{"compound": "rhombohedral BCa2Ni6P", "space_group": "No. 166", "method": "r²SCAN", "magnitude of the Ni quadrupole coupling constant [MHz]": 4.09, "highest pure quadrupole resonance frequency of nickel [MHz]": 2.05, "electric field gradient Vzz at B [×10²¹ V/m²]": 0.51, "electric field gradient asymmetry η at the boron nucleus": 0.00, "magnitude of the B quadrupole coupling constant [MHz]": 0.503, "highest pure quadrupole resonance frequency of boron [MHz]": 0.251}
{"compound": "PdNiSn", "space_group": "P4/nmm", "method": "GGA-PBEsol", "density of states N(E) averaged over approximately EF ± 0.2 eV [states/eV per atom]": 0.261}
{"compound": "hexagonal Mo2SSe3", "space_group": "No. 187", "system": "at T = 300 K", "method": "r2SCAN+rVV10", "size of cubic forces relative to harmonic forces in per cent for classical thermal motion": 12, "100 × τ_4ph⁻¹/τ_total⁻¹ for heat-carrying modes": 2, "100 × κC/(κP + κC)": 0.00}
{"compound": "monoclinic O12Si5Tl4", "space_group": "No. 15", "method": "r²SCAN", "electron occupation of the 2p subshell per oxygen atom": 5.1, "DOS-weighted average of E − E_VBM over occupied O 2p states [eV]": -3.60}
{"compound": "monoclinic BrCs4FS", "space_group": "No. 11", "method": "HSE", "computed minimum vertical gap between the valence and conduction bands [eV]": 2.74, "computed band-gap energy (incl. SOC) [eV]": 2.72}
{"compound": "orthorhombic Zr-Pd-Au compound ZrPd3Au2", "space_group": "No. 65", "system": "biaxially strained by -1% in the (001) plane", "method": "MACE-MPA-0 (machine-learned potential)", "lowest zone-centre optic mode frequency (negative when imaginary) [cm-1]": 84.94}
{"compound": "rhombohedral PtS7Sn3Te", "space_group": "No. 160", "system": "neutral point defect S_Sn, 24-atom simulation cell, with respect to the elemental phases", "method": "r²SCAN", "defect formation energy [eV]": 2.81}
{"compound": "tetragonal Co2Ge4O12Zr", "space_group": "No. 125", "method": "r2SCAN+U", "magnitude of the Zr quadrupole coupling constant [MHz]": 37.2, "highest pure quadrupole resonance frequency of zirconium [MHz]": 11.2, "electric field gradient Vzz at Ge [×10²¹ V/m²]": -8.09, "electric field gradient asymmetry η at the germanium nucleus": 0.35, "magnitude of the Ge quadrupole coupling constant [MHz]": 38.3, "highest pure quadrupole resonance frequency of germanium [MHz]": 6.33}
{"compound": "monoclinic niobium carbide (Nb5C2)", "space_group": "No. 15", "system": "(001) surface plane, 13.6 Å thick layer", "method": "GGA-PBEsol", "workfunction [eV]": 3.53}
{"compound": "orthorhombic Nb-Mo-Pt-Al compound NbMo2Pt2Al4", "space_group": "No. 21", "system": "4 GPa", "method": "HSE03", "computed band gap Eg [eV]": 0.00}
{"compound": "monoclinic magnesium niobium molybdenum oxide (Mg2Nb2MoO8)", "space_group": "No. 15", "method": "r²SCAN", "average molybdenum spin moment with its induced spin polarisation included [Bohr magnetons]": 3.82}
{"compound": "orthorhombic lanthanum gold oxide (La2AuO4)", "space_group": "No. 64", "method": "r²SCAN", "D(EF) [per eV per atom]": 0.081}